At the r2SCAN+U level, lithium vanadium oxide (Li3V2O5) (P-1) shows a conventional cell volume of 174.2 Å³ and a number of formula units Z of 2.

At the DFT (PBEsol) level, La2CoIr3B4C2 (C222) shows a conventional cell volume of 300.4 Å³ and a number of atoms in the cell of 24.

At the mBEEF level, Hf4B2GeZn (P-6m2) shows a conventional cell volume of 134.3 Å³ and a number of formula units Z of 1.

At the DFT (PBE) level, B2 YZn (Pm-3m) shows a conventional cell volume (Z = 1) of 45.75 Å³ and a volume per atom of 22.88 Å³.

According to r2SCAN meta-GGA, Cu2Ga2SF6 (Fd-3m) has a conventional cell volume (88 atoms) of 1096 Å³.

According to r2SCAN meta-GGA, half-Heusler TiPtGe (F-43m) has a conventional cell volume (Z = 4) of 210.3 Å³.

According to DFT (PBE), HfWN2 (P3m1) has a conventional cell volume (Z = 4) of 176.8 Å³ and a volume per atom of 11.05 Å³.

At the PBE+U level, strontium iron titanium oxide (Sr2Fe2Ti4O13) (C2/m) shows a conventional cell volume of 537.2 Å³, a number of atoms in the cell of 42 and a volume per atom of 12.79 Å³.

According to r2SCAN+D4, YBi7Ge8Te20 (P3m1) has a conventional cell volume of 1146 Å³ and a number of formula units Z of 1.

According to MACE-MPA-0 (machine-learned potential), ZrNbCB (P4/mmm) has a conventional cell volume (Z = 1) of 51.85 Å³ and a volume per atom of 12.96 Å³.

According to MACE-MPA-0 (machine-learned potential), hafnium tin oxide (HfSnO4) (I4_1/a) has a conventional cell volume (24 atoms) of 279.2 Å³.

According to r2SCAN meta-GGA, the Ba-Zn-In compound BaZnIn3 (I-4m2) has a conventional cell volume of 279.9 Å³ and a number of atoms in the cell of 10.

According to r2SCAN meta-GGA, the Co-Ga-Al compound Co2GaAl (P4/mmm) has a conventional cell volume of 46.00 Å³ and a number of formula units Z of 1.

At the r2SCAN meta-GGA level, pyrochlore Gd2Ti2O7 shows a conventional cell volume (Z = 8) of 1054 Å³.

According to HSE06 hybrid DFT, Na2SrSiO4 (I-42m) has a conventional cell volume (16 atoms) of 211.0 Å³.

According to LAK, YB2C2 (I4/mcm) has a conventional cell volume of 208.1 Å³ and a number of atoms in the cell of 20.

At the rev-vdW-DF2 level, tantalum platinum selenide (TaPtSe4) (P2/m) shows a conventional cell volume (6 atoms) of 135.5 Å³.

According to r2SCAN+rVV10+SOC, PdB (Cmcm) has a conventional cell volume (8 atoms) of 82.43 Å³.

According to SevenNet-l3i5 (machine-learned potential), the Mg-La compound MgLa2 (C2/c) (remark: doubtful: it relaxed to a cell whose proportions differ from the given one's by over 8%) has a conventional cell volume (12 atoms) of 388.7 Å³.

At the r2SCAN meta-GGA level, magnesium tin lead phosphide (Mg4SnPbP4) (I-42m) shows a conventional cell volume (Z = 2) of 430.7 Å³ and a volume per atom of 21.54 Å³.

At the r2SCAN+rVV10 level, Cd2SiTe4 (I-4) shows a conventional cell volume (14 atoms) of 453.6 Å³.

At the r2SCAN meta-GGA level, niobium tungsten boride (Nb2W3B2) (C2/m) shows a conventional cell volume of 189.4 Å³ and a number of formula units Z of 2.

At the SevenNet-0 (machine-learned potential) level, lanthanum lutetium copper oxide (LaLuCu2O6) (R32) shows a conventional cell volume (hexagonal axes) of 337.2 Å³ and a number of atoms in the cell of 30.

According to DFT-LDA, wurtzite AlAs (P63mc) has a conventional cell volume (Z = 2) of 89.51 Å³ and a volume per atom of 22.38 Å³.

According to r2SCAN meta-GGA, molybdenum aluminum silicide (Mo2AlSi2) (I4/mmm) has a conventional cell volume of 141.7 Å³, a number of atoms in the cell of 10 and a volume per atom of 14.17 Å³.

At the DFT (PBEsol) level, the Ca-Cu-Zn compound CaCu2Zn3 (P6/mmm) shows a conventional cell volume (Z = 1) of 94.68 Å³.

At the MACE-MPA-0 (machine-learned potential) level, magnesium copper zinc oxide (MgCuZn2O4) (Cm) shows a conventional cell volume of 196.0 Å³ and a number of formula units Z of 2.

At the HSE06 hybrid DFT level, Ca2ZrTiGe2O10 (P-1) shows a conventional cell volume of 202.7 Å³ and a number of formula units Z of 1.

According to DFT (PBEsol), calcium platinum lead oxide (CaPtPb2O6) (Cmmm) has a conventional cell volume (20 atoms) of 282.8 Å³.

At the DFT-LDA level, MgLuYAl (F-43m) shows a conventional cell volume of 357.9 Å³ and a number of formula units Z of 4.

According to HSE06 hybrid DFT, the Ta-Ir-Co compound TaIrCo4 (F-43m) (remark: doubtful) has a conventional cell volume of 305.6 Å³ and a number of atoms in the cell of 24.

According to revTPSS, RuO2 (P42/mnm) has a conventional cell volume of 63.01 Å³, a number of formula units Z of 2 and a volume per atom of 10.50 Å³.